Computed values

Formula; Symmetry; Theory; Result
Ru₃Si₂; No. 164; MS-PBEl; "conventional cell volume 69.08 Å³; number of formula units Z 1; volume per atom 13.81 Å³"
NiAgF₄; No. 65; LDA; "volume of the conventional unit cell 146.3 Å³; number of atoms in the cell 12"
cubic titanium dioxide; No. 225; GFN1-xTB (tight binding); "volume of the conventional unit cell 108.6 Å³; number of formula units Z 4"
Mg₂PBr; No. 122; r2SCAN+rVV10; "conventional cell volume 427.4 Å³; number of atoms in the cell 16"
NdCuGa3; I4mm; GGA-PBEsol; conventional cell volume (Z = 2) 180.6 Å³
zinc silicate-II; -; rigid-ion Morse (force field); "conventional cell volume 317.2 Å³; number of formula units Z 4; volume per atom 11.33 Å³"
Sc3HfSb2C2; P3m1; LDA; "unit-cell volume (Z = 1) 134.4 Å³; volume per atom 16.80 Å³"
RuW₃; No. 223; GGA-PBE; "unit cell volume 124.1 Å³; number of atoms in the cell 8"
BiPdRh; No. 129; HSE; "cell volume V (Z = 2) 111.5 Å³; volume per atom 18.58 Å³"
ScGa3O6; R3; PBE0; "cell volume V (hexagonal axes) 303.6 Å³; number of formula units Z 3"
Pd₂La₂O₅; No. 84; GGA-PBEsol; unit cell volume (Z = 2) 246.7 Å³
Be2MnF6; C2/c; r2SCAN+U; "unit-cell volume 427.0 Å³; number of formula units Z 4"
K3Mn2F7; I4/mmm; HSE; "conventional cell volume 382.8 Å³; number of atoms in the cell 24"
Ta₃TiSi₂; No. 42; GGA-PBEsol; "conventional cell volume 374.8 Å³; number of formula units Z 4"
GaAgSTe; No. 9; GGA-PBEsol; "cell volume 400.5 Å³; number of atoms in the cell 16; volume per atom 25.03 Å³"
CuNiFeGe; No. 47; r²SCAN; unit cell volume (Z = 1) 47.52 Å³
Cu₃PtSr₄; No. 25; r²SCAN; "unit cell volume (Z = 1) 222.0 Å³; volume per atom 27.75 Å³"
yttrium indium oxide; No. 185; r²SCAN; "conventional cell volume 420.3 Å³; number of formula units Z 6"
ordered Sn₀.₅Ge₀.₅P; No. 122; r2SCAN-L; unit cell volume (16 atoms) 365.9 Å³
LuS₂; No. 12; GGA-PBEsol; "cell volume 250.6 Å³; number of formula units Z 4"
HfRu₂VN₄; No. 156; PET-OMat-S (machine-learned potential); conventional cell volume (8 atoms) 83.67 Å³
Be(NO₃)₂·4H₂O; No. 122; r2SCAN+rVV10; "volume of the conventional unit cell 800.5 Å³; number of atoms in the cell 84"
Cs6WCl12; R-3; r2SCAN+rVV10; "cell volume V (hexagonal axes) 2499 Å³; number of atoms in the cell 57"
WC-type tantalum carbide; -; LDA; "volume of the conventional unit cell 22.17 Å³; number of atoms in the cell 2"
AuCuCaSiSe₄; No. 5; GGA-PBEsol; "unit cell volume 361.1 Å³; number of atoms in the cell 16"
alpha-carbon tetrafluoride; -; r2SCAN+D3(BJ); volume of the unit cell (20 atoms) 252.8 Å³
Au₂Ta; No. 191; BEEF-vdW; "unit-cell volume 53.43 Å³; number of atoms in the cell 3"
Sr2(TeO3)Br2; P1; r²SCAN; "unit cell volume (8 atoms) 202.2 Å³; volume per atom 25.27 Å³"
W₄Ta; No. 69; GGA-PBE; unit cell volume (Z = 4) 329.1 Å³
Zn₂MnSr₂As₂O₂; No. 139; r²SCAN; cell volume (Z = 2) 318.2 Å³
Al₄CuRh; No. 12; GGA-PBEsol; unit cell volume (12 atoms) 168.0 Å³
Ba2SrLu4O9; R3; r2SCAN+D3(BJ); "conventional cell volume (hexagonal axes, Z = 3) 752.4 Å³; volume per atom 15.67 Å³"